Computed values

[LDA] ordered Ge0.125Si0.875 [P-4m2, no. 115]: unit cell volume = 160.3 Å³, number of atoms in the cell = 8
[r²SCAN] MoNb4TaW10 [Amm2, no. 38]: cell volume (32 atoms) = 526.7 Å³
[r²SCAN] C2In2Sr3Zr3 [P-4m2, no. 115]: volume of the unit cell (10 atoms) = 238.8 Å³
[r2SCAN+rVV10] AgBa2O10Ta3 [C2/m, no. 12]: volume of the conventional unit cell (32 atoms) = 466.2 Å³, volume per atom = 14.57 Å³
[PBEsol0+SOC] ordered Ba0.5Sr0.5SO4 [R-3, no. 148]: unit cell volume (hexagonal axes, 36 atoms) = 512.2 Å³
[GGA-PBEsol] CaO8SrW2 [I-4, no. 82]: unit cell volume = 326.6 Å³, number of formula units Z = 2, volume per atom = 13.61 Å³
[HSEsol] ordered AgAlTe1.5Se0.5 [C2, no. 5]: unit-cell volume (16 atoms) = 452.5 Å³
[GGA-PBE] SnTi3 [Pm-3m, no. 221]: cell volume V = 72.19 Å³, number of atoms in the cell = 4